Co9Te16 [P2/m] by DFT-r2SCAN => total spin moment 0.00 μB per formula unit
Ag3Zn2Al [P2_1/m] by DFT-r2SCAN => total spin moment 0.00 μB per formula unit
NaLi3CuAgSb2 [Pmm2] by r²SCAN+rVV10 => total spin moment 0.00 μB per formula unit
Ta2Ru3 [P-1] by DFT-r2SCAN => total spin moment 0.00 μB per formula unit
ScRh6P4 [P-6] by r²SCAN+rVV10 => total spin moment 0.00 μB per formula unit
Fe4Al3 [I4/mmm] by DFT-HSE06 (remark: other calculations of this phase find no net moment) => total spin moment 10.49 μB per formula unit
RuBi3 [Pnma] by r²SCAN+rVV10 => total spin moment 0.00 μB per formula unit
LuTh5Bi3 [I4/mmm] by r²SCAN+rVV10 => total spin moment 0.00 μB per formula unit
Hf3Zr2Si4 [P2_1/c] by DFT-r2SCAN => total spin moment 0.00 μB per formula unit
FePbGe [Ima2] by rSCAN (remark: another spin order may be lower) => total spin moment 2.53 μB per formula unit
YCu3O3 [Pnna] by DFT-HSE06 => total spin moment 0.00 μB per formula unit
TiIn [P4/mmm] by r²SCAN+rVV10 => total spin moment 0.00 μB per formula unit
fluorite-type TiH2 by DFT-HSE06 => total spin moment 0.32 μB per formula unit
RbCrSe2 [R3m] by r²SCAN+rVV10 => total spin moment 3.0 μB per formula unit
H8Ni3P2O12 [P2_1/c] by DFT-PBEsol (remark: another spin order may be lower) => total spin moment 6.0 μB per formula unit
Fe4RhPt [F-43m] by DFT-r2SCAN => total spin moment 12.32 μB per formula unit
Nb6C3P2Cl2 [P-3m1] by r²SCAN+rVV10 => total spin moment 0.00 μB per formula unit
Sn7TaW8O32 [P1] by DFT-r2SCAN => total spin moment 0.68 μB per formula unit
Sr2NbMoO6 [C2/m] by r²SCAN+U => total spin moment 0.00 μB per formula unit
HeLiBr [P6_3mc] by r²SCAN+rVV10 => total spin moment 0.00 μB per formula unit
Al6As4O15 [P-1] by HSEsol => total spin moment 0.00 μB per formula unit
CsMnBr3 [P6_3/mmc] by DFT (LDA) (remark: in its own antiferromagnetic order) => total spin moment 0.00 μB per formula unit
Li2CuVSe2S2 [Pmn21] by DFT-r2SCAN => total spin moment 0.00 μB per formula unit
TaFeSn4 [P4/nbm] by DFT-r2SCAN => total spin moment 0.00 μB per formula unit
NaOsO3 [R-3c] by DFT-HSE06 => total spin moment 0.00 μB per formula unit
In2Se3 [P31m] by r²SCAN+rVV10 => total spin moment 0.00 μB per formula unit
Be4TeSe3 [Pmm2] by r²SCAN+rVV10 => total spin moment 0.00 μB per formula unit
kyanite-type Al2GeO5 by DFT-r2SCAN => total spin moment 0.00 μB per formula unit
Cs2LiCoF6 [R-3m] by DFT-r2SCAN (remark: another spin order may be lower) => total spin moment 4.0 μB per formula unit
Y2ZrN3 [I4/mmm] by DFT-r2SCAN => total spin moment 0.00 μB per formula unit
Mg7Ag13 [P2/m] by DFT-r2SCAN => total spin moment 0.00 μB per formula unit
Ta7Se12 [C2/m] by r²SCAN+rVV10 => total spin moment 0.59 μB per formula unit